## ordered Cd0.5Zn0.5Te0.5Se0.5 (R3m, #160)
r²SCAN+rVV10 results
average Bader charge of Cd: 0.62 e
average Bader charge of Zn: 0.80 e
average Bader charge of Te: -0.60 e
average Bader charge of Se: -0.82 e

## ordered Ba2SnTe2.8S1.2 (Pm, #6)
r²SCAN+rVV10 results
average Bader charge of Ba: 1.46 e
average Bader charge of Sn: 1.02 e
average Bader charge of Te: -0.92 e
average Bader charge of S: -1.15 e